HSE06 run on HgAg2SiSeS3 (Pmn21) finished: volume of the conventional unit cell (16 atoms) = 374.6 Å³
rMS-RPBEl run on dhcp Pd finished: volume of the conventional unit cell = 59.28 Å³, number of atoms in the cell = 4
r²SCAN+D3 run on wurtz-stannite MgCu2SiS4 finished: volume of the conventional unit cell (Z = 2) = 293.1 Å³
r2SCAN run on C40 VSi2 finished: volume of the conventional unit cell = 112.5 Å³, number of formula units Z = 3
PBEsol run on LiCaMgSiN3 (C2/m) finished: volume of the conventional unit cell = 322.8 Å³, number of formula units Z = 4
r2SCAN run on YSbO4 (P2/c) finished: volume of the conventional unit cell = 151.4 Å³, number of formula units Z = 2
B3LYP run on antifluorite K2O (Fm-3m) finished: volume of the conventional unit cell (Z = 4) = 268.7 Å³, volume per atom = 22.39 Å³
PET-OMat-S (machine-learned potential) run on NiCoIr5Fe3 (Pm) finished: volume of the conventional unit cell (Z = 1) = 129.3 Å³
PW91 run on zinc-blende SnGe finished: volume of the conventional unit cell = 238.3 Å³, number of formula units Z = 4
r²SCAN+U run on LiAc3Co2O9 (P-3m1) finished: volume of the conventional unit cell = 176.1 Å³, number of formula units Z = 1
r2SCAN run on ZnBa3O4 (Cmc21) finished: volume of the conventional unit cell = 625.3 Å³, number of formula units Z = 4
r2SCAN run on ZnAu2Cu (P4/mmm) finished: volume of the conventional unit cell (Z = 1) = 60.25 Å³
r2SCAN run on Sc2SbSe (Pmma) finished: volume of the conventional unit cell = 188.7 Å³, number of atoms in the cell = 8
r²SCAN+rVV10 run on SiS2 (Pna21) finished: volume of the conventional unit cell = 257.8 Å³, number of formula units Z = 4, volume per atom = 21.48 Å³
PBEsol run on Sn3SiO8 (P2/m) finished: volume of the conventional unit cell (12 atoms) = 132.9 Å³, volume per atom = 11.08 Å³
r2SCAN run on TcHg7Tl16Te16 (P1) finished: volume of the conventional unit cell = 1413 Å³, number of formula units Z = 1, volume per atom = 35.33 Å³